* Ru2NbTaLa (space group No. 119): r2SCAN plasma frequency 3.60 eV, rms Fermi velocity 3.81 ×10⁵ m/s, resistivity times mean free path 15.3 ×10⁻¹⁶ Ω m², lowest plasma frequency 3.03 eV, highest plasma frequency 3.85 eV, resistivity times mean free path along best axis 13.8 ×10⁻¹⁶ Ω m²
* ordered Ga0.2Al0.8As (space group No. 119): PET-OMAD-S (machine-learned potential) volume 22.9 Å³ per atom
* C20H24N2O6 (space group No. 2): r²SCAN+rVV10 shifted to the HSE06 gap computed onset above band gap 0.08 eV, onset of direct absorption at 10 per μm 2.95 eV, direct absorption at 589 nm 0.00 per μm, efficiency of an ideal solar cell 0.5 μm thick by direct absorption 4.7 %
* GaPtRuSc (space group No. 216): r2SCAN plasma frequency 2.56 eV, rms Fermi velocity 6.23 ×10⁵ m/s, resistivity times mean free path 49.6 ×10⁻¹⁶ Ω m²
* rhombohedral HgIn(10-14) on L10 MnPt(110): r²SCAN+rVV10 work of separation 2.41 J/m², shortest distance across 2.75 Å, contact potential -0.38 eV
* ordered Hf1.5Ti0.5Sb (space group No. 71): r2SCAN magnetic moment 0.00 μB per atom
* Au3Nb13 (space group No. 38), neutral Au monovacancy (next to 3 Au and 11 Nb), 32-atom cell: MS1 density of states within about 0.4 eV of the Fermi level 0.898 states/eV per atom
* In4Cu (space group No. 139): r2SCAN absorption of a small sphere in water (400 to 700 nm) 6.5 μm²/μm³, absorption of a small sphere in water (700 to 1350 nm) 2.0 μm²/μm³